{"compound": "MgMo3B8", "space_group": "C2/m, monoclinic", "method": "r2SCAN meta-GGA", "volume of the unit cell (24 atoms) [Å³]": 211.4}
{"compound": "CdBeF4", "space_group": "I41/amd, tetragonal", "method": "r2SCAN meta-GGA", "volume of the unit cell [Å³]": 282.5, "number of formula units Z": 4}
{"compound": "Hf4Pd", "space_group": "I4/mmm, tetragonal", "method": "r2SCAN meta-GGA", "volume of the unit cell (Z = 2) [Å³]": 206.5}
{"compound": "Mg2Rh", "space_group": "C2/m", "method": "GGA-PBEsol", "volume of the unit cell [Å³]": 101.0, "number of atoms in the cell": 6, "volume per atom [Å³]": 16.83}
{"compound": "RbNa2H3", "space_group": "Immm", "method": "r2SCAN meta-GGA", "volume of the unit cell [Å³]": 220.1, "number of atoms in the cell": 12}
{"compound": "CoTi2WN5", "space_group": "C2/m, monoclinic", "method": "r2SCAN meta-GGA", "volume of the unit cell [Å³]": 374.8, "number of formula units Z": 4}
{"compound": "Mg2Ga2Se5", "space_group": "P-3m1, trigonal", "method": "r2SCAN+rVV10", "volume of the unit cell (9 atoms) [Å³]": 208.7}
{"compound": "Li2PdGe2", "space_group": "I41/amd", "method": "r2SCAN meta-GGA", "volume of the unit cell [Å³]": 316.6, "number of formula units Z": 4, "volume per atom [Å³]": 15.83}
{"compound": "GeBi2S2Te2", "space_group": "I-4m2", "method": "PET-OMAD-S (machine-learned potential)", "volume of the unit cell [Å³]": 378.7, "number of formula units Z": 2}
{"compound": "CaTbBiTe", "space_group": "P4/mmm, tetragonal", "method": "GGA-PBEsol", "volume of the unit cell (Z = 1) [Å³]": 122.6}
{"compound": "BaRhB", "space_group": "P4/nmm, tetragonal", "method": "GGA-PBEsol", "volume of the unit cell [Å³]": 144.2, "number of formula units Z": 2, "volume per atom [Å³]": 24.04}
{"compound": "SrPd3Zn2", "space_group": "P6/mmm, hexagonal", "method": "r2SCAN meta-GGA", "volume of the unit cell [Å³]": 333.2, "number of formula units Z": 3, "volume per atom [Å³]": 18.51}
{"compound": "CsNaMg2As2", "space_group": "P4mm", "method": "MACE-MPA-0 (machine-learned potential)", "volume of the unit cell [Å³]": 182.7, "number of formula units Z": 1, "volume per atom [Å³]": 30.45}
{"compound": "ordered Ca0.5Sr0.5TiO3", "space_group": "Pmm2, orthorhombic", "method": "r2SCAN+rVV10", "volume of the unit cell (10 atoms) [Å³]": 116.8, "volume per atom [Å³]": 11.68}
{"compound": "GaInBN3", "space_group": "P3m1, trigonal", "method": "GGA-PBE", "volume of the unit cell [Å³]": 134.0, "number of formula units Z": 2}
{"compound": "Hf7Zr8WO32", "space_group": "I-42m, tetragonal", "method": "r2SCAN meta-GGA", "volume of the unit cell [Å³]": 1068, "number of formula units Z": 2}
{"compound": "AuCu3-type YSn3", "method": "r2SCAN meta-GGA", "volume of the unit cell (Z = 1) [Å³]": 103.6}
{"compound": "Cu2NiSn", "space_group": "Amm2, orthorhombic", "method": "r2SCAN meta-GGA", "volume of the unit cell (16 atoms) [Å³]": 215.7}
{"compound": "CsTmO2", "space_group": "R-3m, rhombohedral", "method": "PBEsol+U", "volume of the unit cell (hexagonal axes) [Å³]": 211.4, "number of formula units Z": 3}
{"compound": "β-zirconium nitride iodide", "method": "PET-OMat-S+D3(BJ) (machine-learned potential)", "volume of the unit cell (hexagonal axes, 18 atoms) [Å³]": 372.3}
{"compound": "LiMg6MnO8", "space_group": "P4/mmm, tetragonal", "method": "r2SCAN meta-GGA", "volume of the unit cell (Z = 1) [Å³]": 147.5}
{"compound": "NaMoAl2F6", "space_group": "Fm-3m", "method": "SevenNet-0 (machine-learned potential)", "volume of the unit cell [Å³]": 643.4, "number of atoms in the cell": 40, "volume per atom [Å³]": 16.09}
{"compound": "lutetium(III) oxide (Lu2O3)", "space_group": "R-3c, rhombohedral", "method": "r2SCAN meta-GGA", "volume of the unit cell (hexagonal axes, Z = 6) [Å³]": 407.8, "volume per atom [Å³]": 13.59}
{"compound": "NaOsO2F2", "space_group": "P21/c, monoclinic", "method": "r2SCAN meta-GGA", "volume of the unit cell [Å³]": 300.2, "number of atoms in the cell": 24}
{"compound": "Nb2MoPt", "space_group": "Immm", "method": "SG4", "volume of the unit cell [Å³]": 130.6, "number of formula units Z": 2}
{"compound": "molybdenum mononitride (MoN)", "space_group": "Pnma, orthorhombic", "method": "MS1", "volume of the unit cell [Å³]": 80.45, "number of atoms in the cell": 8}
{"compound": "SrRh2SiAs", "space_group": "I4mm, tetragonal", "method": "r2SCAN meta-GGA", "volume of the unit cell [Å³]": 185.0, "number of atoms in the cell": 10}
{"compound": "Nb2WV3C3", "space_group": "R3, rhombohedral", "method": "TPSS", "volume of the unit cell (hexagonal axes, Z = 3) [Å³]": 330.0, "volume per atom [Å³]": 12.22}
{"compound": "Cs2K2Cd4AsP3", "space_group": "Cm, monoclinic", "method": "r2SCAN meta-GGA", "volume of the unit cell [Å³]": 738.8, "number of formula units Z": 2, "volume per atom [Å³]": 30.79}
{"compound": "HfCu4In", "space_group": "P-6m2, hexagonal", "method": "r2SCAN meta-GGA", "volume of the unit cell [Å³]": 173.9, "number of formula units Z": 2, "volume per atom [Å³]": 14.49}
{"compound": "Ge4O2SeTe", "space_group": "Pm, monoclinic", "method": "optB86b-vdW", "volume of the unit cell (8 atoms) [Å³]": 168.0}
{"compound": "Ca2LaCu4Ga2", "space_group": "C2/m, monoclinic", "method": "r2SCAN meta-GGA", "volume of the unit cell [Å³]": 361.1, "number of atoms in the cell": 18, "volume per atom [Å³]": 20.06}